{"compound": "La3N2S", "space_group": "P-3m1, trigonal", "method": "r2SCAN", "real part of the relative permittivity at 633 nm": 3.1, "dielectric loss factor ε″ at 633 nm wavelength": 0.65}